Sc6OsO12 (scandium osmium oxide) (space group #148); DFT-r2SCAN; ⟨V_Bader⟩(Sc) 8.5 Å³; ⟨V_Bader⟩(Os) 10.1 Å³; ⟨V_Bader⟩(O) 12.8 Å³
chalcopyrite zinc germanium diphosphide (space group #122); phonons at Γ and the response to a field (r²SCAN); static permittivity entered in the AMSET transport calculation 12.2; effective polar optical phonon energy 45 meV
CH3KN2O (space group #61); r²SCAN+rVV10; rms vibrational amplitude of potassium along a single axis at T = 298 K 0.148 angstrom; rms vibrational amplitude of carbon along a single axis at T = 298 K 0.123 angstrom; rms vibrational amplitude of oxygen along a single axis at T = 298 K 0.144 angstrom; rms vibrational amplitude of nitrogen along a single axis at T = 298 K 0.146 angstrom; rms vibrational amplitude of hydrogen along a single axis at T = 298 K 0.188 angstrom
CaIn2Se4 (space group Cccm); r²SCAN+rVV10; valence-band separation E_v1 − E_v2 0.00 eV
LiZnInWN4 (space group Pc); DFT-HSE06; dominant Raman peak frequency from the HSE06 hybrid functional 929 cm^-1; HSE06 Raman efficiency of the most intense line above 50 cm⁻¹ 294.7 10⁻⁹ per cm and steradian; total Raman dS/dΩ (HSE06, non-LO modes with ω > 50 cm⁻¹) 1125.4 10⁻⁹ per cm and steradian; integrated intensity of the strongest Raman mode normalized to the total spectral area, calculated with HSE06 26 %; maximum phonon frequency ω_max at Γ (HSE06, no NAC) 929 cm^-1
Sc6Ni5Ga (space group Cmmm); DFT-r2SCAN; ⟨V_Bader⟩(Sc) 11.0 Å³; ⟨V_Bader⟩(Ni) 21.0 Å³; ⟨V_Bader⟩(Ga) 22.6 Å³
Cr-Pt-Cu compound CrPt12Cu3 (space group #123); DFT-r2SCAN (remark: metallic, and in good metals electrons carry most of the heat); B/G 2.98; longitudinal speed of sound 4.36 km/s; S-wave velocity V_S 2.10 km/s; mean acoustic wave velocity 2.36 km/s; θ_Debye 288 K; κ_min 0.80 W/m·K
Sc2MnAuC (scandium manganese gold carbide) (space group #123); DFT-PBEsol (remark: not the ground state); heat of formation -0.55 eV/atom
Cu3Ti8S16 (space group C2/m); DFT-r2SCAN; calculated E_g 0.00 eV
La-Ru-Au compound La2RuAu (space group #38); DFT-r2SCAN; interband part of Im ε(ω) at a photon energy of 3 eV 13; interband part of Im ε(ω) at a photon energy of 5 eV 7.4
lithium tetraiodoindate (space group #14); r²SCAN+rVV10; calculated smallest direct band-gap energy E_g,dir 2.64 eV; calculated E_g^SOC 2.36 eV
IrInO4 (space group I41md), on the lattice of IrAlO4; rMS-RPBEl; density of states N(E) averaged over approximately E_F ± 0.4 eV 0.450 states/eV per atom
BaPd5 (space group P6/mmm), (10-11) surface, ending in half a plane of Pd over Pd and Pd and, on the other side, ending in half a plane of Pd over BaPd2; DFT-r2SCAN; mean E_surf 1.32 J m⁻²; average of the principal surface stresses (mean of both faces, tension positive) 1.3 N/m
HoTiGe (holmium titanium germanide) (space group #129); DFT-r2SCAN; heat of formation -0.81 eV/atom
barium molybdate(VI) (space group #12), (010)-oriented surface, 2 O (out of MoO2) termination above Mo (out of MoO2) and Ba, from the bulk band edges; DFT-r2SCAN; surface ionization potential (IP) 7.78 eV
zircon-type scandium orthoarsenate; DFT-r2SCAN; bulk modulus B_0 162 GPa